| Compound | Space group | Functional | Result |
|---|---|---|---|
| SrGeCO | P3m1 | r2SCAN+rVV10 | volume of the conventional unit cell 75.42 Å³; number of formula units Z 1; volume per atom 18.86 Å³ |
| Ca<sub>2</sub>In<sub>2</sub>O<sub>5</sub> | I4/mmm | DFT (LDA) | volume of the conventional unit cell 254.9 Å³; number of atoms in the cell 18; volume per atom 14.16 Å³ |
| Ti<sub>3</sub>ZrO<sub>8</sub> | I-42m | PBEsol+U | volume of the conventional unit cell 243.7 Å³; number of atoms in the cell 24 |
| MnFe<sub>6</sub>Ni | P4/mmm | DFT-PBE | volume of the conventional unit cell (Z = 1) 92.99 Å³ |
| TaXeF<sub>7</sub> | P1 | r2SCAN+D4 | volume of the conventional unit cell (9 atoms) 161.7 Å³ |
| U<sub>7</sub>Si<sub>2</sub>P | I4mm | DFT-r2SCAN | volume of the conventional unit cell 816.8 Å³; number of formula units Z 4 |
| AgAlS2 | Fdd2 | DFT-HSE06 | volume of the conventional unit cell 683.5 Å³; number of atoms in the cell 32 |
| BaPbTi2O6 | I4mm | MACE-MPA-0 (machine-learned potential) | volume of the conventional unit cell (20 atoms) 283.9 Å³; volume per atom 14.19 Å³ |